Simulation summary

With r²SCAN, we obtain for CaCoRhB2 in No. 119 a G of 73.9 GPa, a Young's modulus of 178 GPa, a negative ratio of transverse to axial strain of 0.21, a density ρ of 5.47 g/cm^3, a bulk modulus (K) of 90.9 GPa and a universal anisotropy index A^U of 1.4.

Calculations on the interface between Cd(0001) and rutile-type TiO2(110) with r2SCAN+rVV10 yield a vertical distance across the interface of 2.28 Å.

With r2SCAN+rVV10, we obtain for Rb2MnZr3S8 in No. 160 a shortest Mn–S distance of 2.56 Å, a shortest Zr–S distance of 2.56 Å and a shortest Rb–S distance of 3.05 Å.

With r²SCAN, we obtain for N on the O site in cubic Y2O3 a trap level E_t − E_v (+4/+2) of 0.44 eV, a trap level E_t − E_v (+2/0) of 0.91 eV and a trap level E_t − E_v (0/-1) of 1.71 eV.

Calculations on double perovskite La2MgTiO6 with r²SCAN yield a Fröhlich-model mass m* of valence-band holes of 2.2 m_e and a Frohlich mass (electron) of 2.6 m_e.

With r2SCAN+rVV10, we obtain for SnP2S6 in No. 9 a density ρ of 2.83 g/cm^3, an energy relative to competing phases of 101 meV atom⁻¹ and a cohesive energy of 3.50 eV/atom.

With HSE06, we obtain for Fr2NiH4 in No. 139 (at 3 GPa) a threshold energy for strong absorption (10 per micrometer) of 4.301 eV, a reflectance R at λ = 589 nm of 9.103 %, a refractive index n (λ = 589 nm) of 1.864, an Im(ñ) at 589 nm of 0.000, a refractive index n (λ = 193 nm) of 1.557 and an Im(ñ) at 193 nm of 0.471.

Calculations on PrPtSb in No. 186 with r²SCAN yield an electron–phonon mass-enhancement parameter λ of 0.29, a Σλ_ν/λ for the three lowest phonon branches (ν = 1–3) of 39 %, a T_c (superconducting, no 4f moments) of 0.00 K, a T_c (anisotropic gap, no 4f moments) of 0.00 K, a renormalized Sommerfeld coefficient γ_0(1 + λ_ep) of 2.3 mJ/(K² mol of formula units) and a DOS at E_F summed over both spin channels of 0.26 per eV per atom.

With r²SCAN, we obtain for GdFe6Ga6 in No. 71 a local magnetic moment on Gd of -7.20 Bohr magnetons.

With r²SCAN, we obtain for SrSn2F6 in No. 15 an electron DOS mass m_de of 1.9 m_e, an effective density of states in the conduction band at 300 K of 6.5e+19 cm^-3, an energy separation to the next conduction band of 0.37 eV, a hole effective mass of 2.6 m_e, a density-of-states mass m_d* for holes of 4.5 m_e and a hole effective density of states (Nv) at 300 K of 2.4e+20 cm^-3.

With r²SCAN, we obtain for Zn on the Sn site in rocksalt SnSe in No. 225 (1 in 16) (remark: doubtful: the cells may differ in a second way, such as a distortion that only some of them made, so their differences needn't come from the stated change) a substitution energy E_sub of -0.3 eV.

With r2SCAN+rVV10, we obtain for Sr2Sc2Bi2As in No. 139 a B_0 of 47 GPa.